Computed values

Q: What does r2SCAN meta-GGA give for SnVRh2 (I4/mmm)?
A: The 400–700 nm absorption cross section per volume of a sphere in water in the small-particle limit is 11 μm²/μm³ and the 700–1350 nm absorption cross section per volume of a sphere in water in the small-particle limit is 4.5 μm²/μm³.

Q: What does r2SCAN meta-GGA give for Ni2FeTe4 (C2/m) (+2% biaxial strain in the (001) plane)?
A: The mean density of states in a window of roughly ±0.2 eV centred on E_F is 0.708 states/eV per atom, the elastic strain energy is 7.693 meV/atom and the mean in-plane stress σ_∥ (positive = tensile) is 2.980 GPa.

Q: What does r2SCAN meta-GGA give for InCoSc2 (P4/mmm) (-1.5% biaxial strain in the (100) plane)?
A: The min. optical phonon freq. at Γ (imag. as negative) is 126.1 cm-1.

Q: What does r2SCAN+rVV10 with HSE06 band edges give for K on Ba's site in BaCaZnP2 (Cmc21) (in the growth that favours it most)?
A: The defect formation energy of the 0 charge state for E_F at the valence band edge is 0.65 eV and the defect formation energy of the -1 charge state for E_F at the valence band edge is 0.67 eV.

Task: estimate the r2SCAN meta-GGA result for SnZn3Au4Ca2 (P-4m2).
Answer: computed energy band gap 0.0 eV

Q: What does r2SCAN meta-GGA give for Ti4GaC2 (Cmcm)?
A: The mass per unit volume is 5.21 g/cm³, the energy above the convex hull of competing phases is 36 meV/atom, the atomisation energy per atom is 6.06 eV per atom and the D(E_F) is 0.50 per eV per atom.

Q: What does r2SCAN meta-GGA give for the (100) surface of Zr4Fe4Si7 (I4/mmm) (ending in Zr2Si6 over Si)?
A: The work function is 4.2 eV.

Q: What does r2SCAN+D3(BJ) give for Mo3WSe7Te (P3m1) (at 4.5 GPa)?
A: The mean atomic volume is 20 A^3/atom.

Task: estimate the r2SCAN meta-GGA result for BiIn6Mg (C2/m).
Answer: resistivity–mean free path product along the worst axis 27.5 ×10⁻¹⁶ Ω m²

Task: estimate the r2SCAN meta-GGA result for Rh8ScY3 (R3m).
Answer: wavelength of the dip in R(λ) 530 nm and reflectivity at the dip 61 %

Task: estimate the HSEsol result for SnZnCu2TeSe3 (Cm).
Answer: mean atomic volume 24 A^3/atom

Q: What does HSE06+SOC give for electrons in MgZnTe2 (I-42d)?
A: The Seebeck coefficient S at T = 900 K and doping concentration 1e+18 cm⁻³ is -424 uV/K, the Seebeck coefficient S at T = 900 K and doping concentration 1e+19 cm⁻³ is -240 uV/K and the Seebeck coefficient S at T = 900 K and doping concentration 1e+20 cm⁻³ is -149 uV/K.

Q: What does r2SCAN+rVV10 give for a (001)-oriented surface of RbIF4 (I4/mcm)?
A: The γ_surf is 0.3 J/m2.

Task: estimate the HSE12 result for Cu2Ni5Ti (I4/mmm) (-1.6% biaxial strain in the (001) plane).
Answer: mean density of states in a window of roughly ±0.2 eV centred on E_F 0.235 states/eV per atom, elastic strain energy 3.218 meV/atom and mean in-plane stress σ_∥ (positive = tensile) -2.926 GPa

Task: estimate the r2SCAN+rVV10 result for UAg2Tl2Se4 (C2/m).
Answer: volume magnetization μ_0M 0.10 T

Task: estimate the r2SCAN meta-GGA result for Sn4In3Ba2 (Cmce).
Answer: resistivity–mean free path product along the worst axis 49.3 ×10⁻¹⁶ Ω m²